DFT results

Formula & Symmetry & Method & Remark & r²SCAN co-adsorption energy of adjacent CO₂ fragments [eV] \\
\hline
CeZn₂Al₂ (112) surface & I4/mmm & r2SCAN meta-GGA & on (112), C next to Al and Ce, O to Al, Ce and Zn & -1.21 \\